orthorhombic CrNiPt₃ (Cmcm, #63) by DFT-r2SCAN → distance to the convex hull 26 meV/atom, E_coh 5.31 eV per atom, DOS at EF 0.86 per eV per atom, band-structure Sommerfeld coefficient γ_band 10.15 mJ/(mol K²), crystallographic density Dx 16.51 g/cm³, SOC-corrected formation energy -0.260 eV per atom